Computed values

* BaAu4Sn (C2/m): DFT-r2SCAN 400–700 nm absorption cross section per volume of a sphere in water in the small-particle limit 23 μm²/μm³, 700–1350 nm absorption cross section per volume of a sphere in water in the small-particle limit 4.9 μm²/μm³
* orthorhombic AlGaZn (Amm2): DFT-r2SCAN 400–700 nm absorption cross section per volume of a sphere in water in the small-particle limit 4.0 μm²/μm³, 700–1350 nm absorption cross section per volume of a sphere in water in the small-particle limit 1.6 μm²/μm³
* Ba2Pd4In3Sn (P-4m2): DFT-r2SCAN 400–700 nm absorption cross section per volume of a sphere in water in the small-particle limit 35 μm²/μm³, 700–1350 nm absorption cross section per volume of a sphere in water in the small-particle limit 4.4 μm²/μm³
* Cr2C (Pnnm): DFT-r2SCAN 400–700 nm absorption cross section per volume of a sphere in water in the small-particle limit 12 μm²/μm³, 700–1350 nm absorption cross section per volume of a sphere in water in the small-particle limit 3.3 μm²/μm³
* orthorhombic AuZr2N (Cmcm): DFT-r2SCAN 400–700 nm absorption cross section per volume of a sphere in water in the small-particle limit 18 μm²/μm³, 700–1350 nm absorption cross section per volume of a sphere in water in the small-particle limit 4.3 μm²/μm³
* tetragonal ordered SrIr2Sn0.5Ge1.5 (P-4m2): DFT-r2SCAN 400–700 nm absorption cross section per volume of a sphere in water in the small-particle limit 22 μm²/μm³, 700–1350 nm absorption cross section per volume of a sphere in water in the small-particle limit 5.4 μm²/μm³
* La6P3TeS2 (C2/m): r2SCAN+rVV10 400–700 nm absorption cross section per volume of a sphere in water in the small-particle limit 8.4 μm²/μm³, 700–1350 nm absorption cross section per volume of a sphere in water in the small-particle limit 23 μm²/μm³
* MgTi3N (Pm-3m): DFT-r2SCAN 400–700 nm absorption cross section per volume of a sphere in water in the small-particle limit 15 μm²/μm³, 700–1350 nm absorption cross section per volume of a sphere in water in the small-particle limit 5.0 μm²/μm³
* tetragonal Ni3As (I-4): DFT-r2SCAN 400–700 nm absorption cross section per volume of a sphere in water in the small-particle limit 18 μm²/μm³, 700–1350 nm absorption cross section per volume of a sphere in water in the small-particle limit 5.1 μm²/μm³
* orthorhombic Zn2PtSc (Pmmn): DFT-r2SCAN 400–700 nm absorption cross section per volume of a sphere in water in the small-particle limit 14 μm²/μm³, 700–1350 nm absorption cross section per volume of a sphere in water in the small-particle limit 5.2 μm²/μm³
* trigonal ZnPd6La2 (P-3m1): DFT-r2SCAN 400–700 nm absorption cross section per volume of a sphere in water in the small-particle limit 14 μm²/μm³, 700–1350 nm absorption cross section per volume of a sphere in water in the small-particle limit 4.8 μm²/μm³
* Lu5In3O (I4/mcm): DFT-r2SCAN 400–700 nm absorption cross section per volume of a sphere in water in the small-particle limit 25 μm²/μm³, 700–1350 nm absorption cross section per volume of a sphere in water in the small-particle limit 4.2 μm²/μm³
* Sc4Cu2Ga5 (P2/m): DFT-r2SCAN 400–700 nm absorption cross section per volume of a sphere in water in the small-particle limit 17 μm²/μm³, 700–1350 nm absorption cross section per volume of a sphere in water in the small-particle limit 6.1 μm²/μm³
* ScCo2AlC (Cmcm): DFT-r2SCAN 400–700 nm absorption cross section per volume of a sphere in water in the small-particle limit 16 μm²/μm³, 700–1350 nm absorption cross section per volume of a sphere in water in the small-particle limit 5.4 μm²/μm³
* trigonal ScYCSe (P-3m1): DFT-r2SCAN 400–700 nm absorption cross section per volume of a sphere in water in the small-particle limit 12 μm²/μm³, 700–1350 nm absorption cross section per volume of a sphere in water in the small-particle limit 2.4 μm²/μm³
* orthorhombic OsTbB2 (Pnma): DFT-r2SCAN 400–700 nm absorption cross section per volume of a sphere in water in the small-particle limit 12 μm²/μm³, 700–1350 nm absorption cross section per volume of a sphere in water in the small-particle limit 4.6 μm²/μm³
* orthorhombic Zn5WHf6 (Cmmm): DFT-r2SCAN 400–700 nm absorption cross section per volume of a sphere in water in the small-particle limit 11 μm²/μm³, 700–1350 nm absorption cross section per volume of a sphere in water in the small-particle limit 3.6 μm²/μm³
* orthorhombic In3Pt5 (Cmmm): DFT-r2SCAN 400–700 nm absorption cross section per volume of a sphere in water in the small-particle limit 16 μm²/μm³, 700–1350 nm absorption cross section per volume of a sphere in water in the small-particle limit 4.6 μm²/μm³
* tetragonal In3La (I4/mmm): DFT-r2SCAN 400–700 nm absorption cross section per volume of a sphere in water in the small-particle limit 17 μm²/μm³, 700–1350 nm absorption cross section per volume of a sphere in water in the small-particle limit 3.5 μm²/μm³
* hexagonal PtSmP (P-6m2): DFT-r2SCAN 400–700 nm absorption cross section per volume of a sphere in water in the small-particle limit 16 μm²/μm³, 700–1350 nm absorption cross section per volume of a sphere in water in the small-particle limit 5.8 μm²/μm³
* CaIrSi (P4/nmm): DFT-r2SCAN 400–700 nm absorption cross section per volume of a sphere in water in the small-particle limit 22 μm²/μm³, 700–1350 nm absorption cross section per volume of a sphere in water in the small-particle limit 4.8 μm²/μm³
* tetragonal ZnRhNi2 (I4/mmm): DFT-r2SCAN 400–700 nm absorption cross section per volume of a sphere in water in the small-particle limit 14 μm²/μm³, 700–1350 nm absorption cross section per volume of a sphere in water in the small-particle limit 3.5 μm²/μm³
* rhombohedral AuPt2PdMg4 (R-3m): DFT-r2SCAN 400–700 nm absorption cross section per volume of a sphere in water in the small-particle limit 23 μm²/μm³, 700–1350 nm absorption cross section per volume of a sphere in water in the small-particle limit 2.4 μm²/μm³
* rhombohedral Sn2Pd4ScY (R-3m): DFT-r2SCAN 400–700 nm absorption cross section per volume of a sphere in water in the small-particle limit 21 μm²/μm³, 700–1350 nm absorption cross section per volume of a sphere in water in the small-particle limit 6.5 μm²/μm³